{"compound": "YCrO3 (001)/SrTiO3 (110) stack", "method": "r²SCAN+rVV10", "interface separation energy [J/m²]": 3.30, "minimum interfacial distance [Å]": 1.90, "potential step due to the interface dipole [eV]": -0.17}
{"compound": "TiTc (100)/TiAl (001) stack", "method": "r²SCAN+rVV10", "interface separation energy [J/m²]": 5.44, "minimum interfacial distance [Å]": 2.42, "work function of TiTc minus that of TiAl [eV]": -0.611}
{"compound": "TbZn (100)/Ag2ZnSiO4 (010) stack", "method": "r²SCAN+rVV10", "remark": "this method failed a lab check: work of separation", "interface separation energy [J/m²]": 3.94}
{"compound": "Cmcm ScGe(010) on Fmmm Rb2P3(011)", "method": "r²SCAN+rVV10", "remark": "this method failed a lab check: work of separation", "interface separation energy [J/m²]": 0.83}
{"compound": "Sc4C3 (110)/CsCl (110) stack", "method": "r²SCAN+rVV10", "interface separation energy [J/m²]": 0.949, "minimum interfacial distance [Å]": 2.64, "potential step due to the interface dipole [eV]": 1.70}
{"compound": "ScB2 (10-11)/Ru (10-10) stack, coincidence cell 4", "method": "r²SCAN+rVV10", "interface separation energy [J/m²]": 5.02, "minimum interfacial distance [Å]": 1.99, "work function of ScB2 minus that of Ru [eV]": -0.979}
{"compound": "CsBr (110)/GeSe (001) stack", "method": "r²SCAN+rVV10", "interface separation energy [J/m²]": 0.23, "minimum interfacial distance [Å]": 3.16, "potential step due to the interface dipole [eV]": -0.65}
{"compound": "Bi2O2Se (103)/SrTiO3 (110) stack", "method": "r²SCAN+rVV10", "interface separation energy [J/m²]": 1.24, "minimum interfacial distance [Å]": 1.87, "potential step due to the interface dipole [eV]": 0.01}
{"compound": "R-3c Ga2O3(0001) on R-3 ZnGeO3(0001)", "method": "r²SCAN+rVV10", "interface separation energy [J/m²]": 2.09, "minimum interfacial distance [Å]": 2.14, "potential step due to the interface dipole [eV]": 0.61}
{"compound": "Na2Te (111)/GaSb (111)A stack", "method": "r²SCAN+rVV10", "interface separation energy [J/m²]": 0.405, "minimum interfacial distance [Å]": 3.03, "potential step due to the interface dipole [eV]": -1.53}
{"compound": "Pm-3n Nb3Sn(111) on P42/mnm TaO2(100)", "method": "r²SCAN+rVV10", "interface separation energy [J/m²]": 2.21, "minimum interfacial distance [Å]": 2.02, "work function of Nb3Sn minus that of TaO2 [eV]": -0.80}
{"compound": "InVO4 (011)/BaSrTi2O6 (110) [perovskite (100)] stack", "method": "r²SCAN+rVV10", "interface separation energy [J/m²]": 1.28, "minimum interfacial distance [Å]": 1.95, "potential step due to the interface dipole [eV]": 0.616}